HSE06 + spin-orbit coupling predicts that holes in ZrSn2Se4 (Pbam) has a (S²σ/τ)_max at T = 300 K of 5.7 ×10¹⁰ W/(m K² s), a (S²σ/τ)_max at T = 600 K of 16 ×10¹⁰ W/(m K² s) and a (S²σ/τ)_max at T = 900 K of 27 ×10¹⁰ W/(m K² s).

DFT (PBEsol) predicts that Na2HfTeO6 (R-3) has a frequency of the lowest Γ-point optical mode (negative values denote imaginary frequencies) of 79.88 cm⁻¹, a mean electronic dielectric constant ε∞ of 4.076, a directionally averaged long-wavelength refractive index of 2.019 and a refractive index difference ne − no of 0.009.

r2SCAN + spin-orbit coupling gives Y₃WB₇ (No. 63) (remark: The undoped crystal's own electrons and holes change the coefficient by 10 μV/K or more up to 10²¹ per cm³ at 300 K, up to 10²¹ at 600 K and up to 10²¹ at 900 K, and the second set's often at heavier doping and lower temperature too. Those values, of which some even have their sign reversed, hang on the overlap, and on giving electrons and holes the same relaxation time. r2SCAN can close a real gap. HSE06 gives these bands no gap) a S_undoped(300 K) with DOS scattering of 9 μV K⁻¹, a S_undoped(600 K) with DOS scattering of 5 μV K⁻¹ and a S_undoped(900 K) with DOS scattering of -2 μV K⁻¹.

DFT (r2SCAN) gives Ba₂ZnIn₃Al₄ (No. 115) a mean imaginary part of the interband dielectric function from 800 to 2500 nm of 24.

r2SCAN+U predicts that CeMnPuO₆ (No. 102) has a mean Bader basin volume V_Bader of Ce of 16.0 Å3, a mean Bader basin volume V_Bader of Mn of 8.3 Å3, a mean Bader basin volume V_Bader of Pu of 15.3 Å3 and a mean Bader basin volume V_Bader of O of 14.3 Å3.

DFT (r2SCAN) predicts that Pd₄PtCu₃ (No. 71) has a nearest-neighbour Cu–Cu distance of 2.44 Å, a closest Pd–Cu contact distance of 2.59 Å and a closest Pt–Cu contact distance of 2.61 Å.

DFT (r2SCAN) predicts that Sr2Ti4O9F2 (C2/m) has a maximum phonon wavenumber of 947 cm⁻¹, a highest long-wavelength LO phonon frequency ωLO of 947 cm⁻¹, an average phonon frequency of 346 cm⁻¹, a first-moment Debye temperature of 664 K, a largest phonon band gap of 0 cm⁻¹ and a vibrational energy at 0 K of 64.4 meV/atom.

r2SCAN and r2SCAN+rVV10 gives bismuth telluroiodide (No. 156) a static relative permittivity of 25.7.

DFT (r2SCAN) gives CaPuN₂ (No. 166) a mean Bader basin volume V_Bader of Ca of 12.4 Å3, a mean Bader basin volume V_Bader of Pu of 16.8 Å3 and a mean Bader basin volume V_Bader of N of 15.6 Å3.

HSE06 with independent particles gives BaLaFeO₄ (No. 107) a constringence from HSE06 hybrid-functional bands of 24.6, an electronic dielectric constant ε∞ (HSE06, IPA) of 4.35 and a linear absorption coefficient at a wavelength of 193 nm from HSE06 hybrid-functional bands of 43.45 per μm.

DFT (r2SCAN) gives a-Tb₀.₈B₀.₂O₁.₅ on top of 4H-SiC (remark: a learned potential made the glass) an insulator density of 7.286 g/cm^3 and an electronic contribution to the insulator's dielectric constant of 3.639.

DFT (PBEsol) gives HfCrSi (No. 62) (wavelength: 555, thickness: 200) a smallest principal value of ħω_p of 2.40 eV, an intermediate principal plasma energy normalized to the largest of 0.85, a 555 nm reflectivity of 57 %, a plasmonic FOM (−Re ε/Im ε) at 555 nm of 0.03, a L* of 79.8 and a CIELAB red–green component of -3.